[r²SCAN] Cr2BeB2 (P4/mbm, tetragonal): reflectivity for light of wavelength 450 nm = 54 %, reflectivity for light of wavelength 550 nm = 55 %, reflectivity for light of wavelength 633 nm = 55 %, reflectivity for light of wavelength 650 nm = 55 %
[AM05] ScSeS (P-1), (100) surface, 14.9 Å film: calculated energy band gap = 0.84 eV
[HSE06] AgHg2GaS4 (I-42m, tetragonal), Mn(Ga): trap level Et − Ev (+1/0) = 0.11 eV, trap depth Ec − Et (+1/0) = 1.08 eV, trap level Et − Ev (0/−1) = 0.35 eV, trap depth Ec − Et (0/−1) = 0.84 eV
[r²SCAN] TiW4Si10 (I4/mmm, tetragonal): perceptual lightness L* = 73, a* = -1, CIELAB b* = -4, CIE 1976 a,b chroma = 4